DFT results

compound; space group; theory; result
Ba2LiIn7; P-4m2; PET-OMAD-S (machine-learned potential); "unit-cell volume 284.9 Å³; number of formula units Z 1"
PbZrO2I2; P4mm; PBE+D3(BJ); unit-cell volume (Z = 1) 139.2 Å³